Computed values

At the MACE-MPA-0 (machine-learned potential) level, Al$_3$CoRhRu (space group Amm2) shows a unit cell volume of 155.8 Å³ and a number of atoms in the cell of 12.